Calculated properties

Q: What does SevenNet-l3i5 (machine-learned potential) give for SrAgTeF (space group P4/nmm)?
A: The volume of the conventional unit cell is 186.1 Å³ and the number of formula units Z is 2.

Q: What does r2SCAN give for VMnB4 (space group P6/mmm)?
A: The volume of the conventional unit cell is 46.56 Å³ and the number of atoms in the cell is 6.

Task: estimate the r2SCAN result for K2Ag2US4 (space group C2/m, No. 12).
Answer: volume of the conventional unit cell 436.3 Å³ and number of atoms in the cell 18

Task: estimate the HSE12s result for Cu2TiAs2 (space group P-3m1, No. 164).
Answer: volume of the conventional unit cell (5 atoms) 80.56 Å³

Task: estimate the r²SCAN+rVV10 result for rhenium ditelluride (space group P-1, No. 2).
Answer: volume of the conventional unit cell (12 atoms) 310.7 Å³

Q: What does PBE give for wurtzite GaP (space group P63mc)?
A: The volume of the conventional unit cell is 85.19 Å³ and the number of atoms in the cell is 4.

Task: estimate the rev-vdW-DF2 result for Al3B3N5As (space group P3m1, No. 156).
Answer: volume of the conventional unit cell 154.6 Å³ and number of formula units Z 1

Task: estimate the r²SCAN+rVV10 result for B2 potassium bromide.
Answer: volume of the conventional unit cell (2 atoms) 60.76 Å³ and volume per atom 30.38 Å³